* 1T-SnSe2 in P-3m1: r²SCAN+rVV10 11 component of the elastic stiffness tensor in Voigt notation 112 GPa, 12 component of the elastic stiffness tensor in Voigt notation 30.2 GPa, 13 component of the elastic stiffness tensor in Voigt notation 13.0 GPa, 33 component of the elastic stiffness tensor in Voigt notation 28.6 GPa, 44 component of the elastic stiffness tensor in Voigt notation 9.3 GPa, 14 component of the elastic stiffness tensor in Voigt notation -1.3 GPa
* BaLaZn4 in P6/mmm: r2SCAN meta-GGA 11 component of the elastic stiffness tensor in Voigt notation 66.8 GPa, 12 component of the elastic stiffness tensor in Voigt notation 45.7 GPa, 13 component of the elastic stiffness tensor in Voigt notation 21.2 GPa, 33 component of the elastic stiffness tensor in Voigt notation 56.8 GPa, 44 component of the elastic stiffness tensor in Voigt notation 3.8 GPa
* Y6PtZn5 in Cmmm: r2SCAN meta-GGA 11 component of the elastic stiffness tensor in Voigt notation 129 GPa, 12 component of the elastic stiffness tensor in Voigt notation 35.9 GPa, 13 component of the elastic stiffness tensor in Voigt notation 52.8 GPa, 22 component of the elastic stiffness tensor in Voigt notation 132 GPa, 23 component of the elastic stiffness tensor in Voigt notation 50.8 GPa, 33 component of the elastic stiffness tensor in Voigt notation 113 GPa
* Ca2RuIrSi2 in P-4m2: r2SCAN meta-GGA 11 component of the elastic stiffness tensor in Voigt notation 214 GPa, 12 component of the elastic stiffness tensor in Voigt notation 66.6 GPa, 13 component of the elastic stiffness tensor in Voigt notation 44.2 GPa, 33 component of the elastic stiffness tensor in Voigt notation 83.7 GPa, 44 component of the elastic stiffness tensor in Voigt notation 43.3 GPa, 66 component of the elastic stiffness tensor in Voigt notation 101 GPa
* Cu2CdSiTeS3 in Cm: r2SCAN meta-GGA 11 component of the elastic stiffness tensor in Voigt notation 123 GPa, 12 component of the elastic stiffness tensor in Voigt notation 39.6 GPa, 13 component of the elastic stiffness tensor in Voigt notation 56.6 GPa, 22 component of the elastic stiffness tensor in Voigt notation 115 GPa, 23 component of the elastic stiffness tensor in Voigt notation 62.2 GPa, 33 component of the elastic stiffness tensor in Voigt notation 88.9 GPa
* Au2(Se6)(AsF6)2 in P-1: r²SCAN+rVV10 44 component of the elastic stiffness tensor in Voigt notation 9.4 GPa, 55 component of the elastic stiffness tensor in Voigt notation 16.9 GPa, 66 component of the elastic stiffness tensor in Voigt notation 10.9 GPa, 14 component of the elastic stiffness tensor in Voigt notation 3.2 GPa, 15 component of the elastic stiffness tensor in Voigt notation -4.5 GPa, 16 component of the elastic stiffness tensor in Voigt notation 2.4 GPa
* Ca3Cu8Ag in R3m: r2SCAN meta-GGA 11 component of the elastic stiffness tensor in Voigt notation 118 GPa, 12 component of the elastic stiffness tensor in Voigt notation 65.7 GPa, 13 component of the elastic stiffness tensor in Voigt notation 62.4 GPa, 33 component of the elastic stiffness tensor in Voigt notation 120 GPa, 44 component of the elastic stiffness tensor in Voigt notation 23.1 GPa, 14 component of the elastic stiffness tensor in Voigt notation 1.3 GPa
* RbNdS2 in R-3m: r²SCAN+rVV10 11 component of the elastic stiffness tensor in Voigt notation 88.7 GPa, 12 component of the elastic stiffness tensor in Voigt notation 25.0 GPa, 13 component of the elastic stiffness tensor in Voigt notation 26.5 GPa, 33 component of the elastic stiffness tensor in Voigt notation 73.1 GPa, 44 component of the elastic stiffness tensor in Voigt notation 27.7 GPa, 14 component of the elastic stiffness tensor in Voigt notation 10.5 GPa
* Cu5(SeO3)4Cl2 in P21/c: r2SCAN meta-GGA 11 component of the elastic stiffness tensor in Voigt notation 89.1 GPa, 12 component of the elastic stiffness tensor in Voigt notation 18.5 GPa, 13 component of the elastic stiffness tensor in Voigt notation 37.8 GPa, 22 component of the elastic stiffness tensor in Voigt notation 50.8 GPa, 23 component of the elastic stiffness tensor in Voigt notation 22.5 GPa, 33 component of the elastic stiffness tensor in Voigt notation 65.2 GPa
* C13H11N3O3 in Pc: r²SCAN+rVV10 46 component of the elastic stiffness tensor in Voigt notation 0.1 GPa
* Ag5Mg3F12 in P-62m: r2SCAN meta-GGA 11 component of the elastic stiffness tensor in Voigt notation 107 GPa, 12 component of the elastic stiffness tensor in Voigt notation 64.4 GPa, 13 component of the elastic stiffness tensor in Voigt notation 57.3 GPa, 33 component of the elastic stiffness tensor in Voigt notation 130 GPa, 44 component of the elastic stiffness tensor in Voigt notation 18.6 GPa
* Sc6Ir5 in Immm: r2SCAN meta-GGA 11 component of the elastic stiffness tensor in Voigt notation 240 GPa, 12 component of the elastic stiffness tensor in Voigt notation 99.0 GPa, 13 component of the elastic stiffness tensor in Voigt notation 108 GPa, 22 component of the elastic stiffness tensor in Voigt notation 272 GPa, 23 component of the elastic stiffness tensor in Voigt notation 89.7 GPa, 33 component of the elastic stiffness tensor in Voigt notation 236 GPa